| formula | symmetry | system | theory | remark | result |
|---|---|---|---|---|---|
| BaPtTeO6 | P312 | - | r2SCAN | - | me* (DOS) 3.4 m_e; effective density of states in the conduction band at 300 K 1.5e+20 cm^-3; energy distance from the lowest conduction band to the next 0.58 eV; effective mass (holes) 7.2 m_e; hole density-of-states effective mass 11 m_e; effective valence band density of states (300 K) 9.7e+20 cm^-3 |
| SmLi3Sb2 | P-3m1 | iron substitutional on lithium, 2d site at (1/3, 2/3, 0.15) | r²SCAN with HSE06 band edges | further charges may be stable | number of unpaired electrons in the 0 charge state 3 |
| ScAl2Si | I-4m2 | - | PBEsol | without LO-TO splitting | highest-frequency Γ mode without LO–TO splitting 362 cm⁻¹ |
| OsRu2Ba3O9 | R-3m | - | r2SCAN | - | P(EF) -43 % |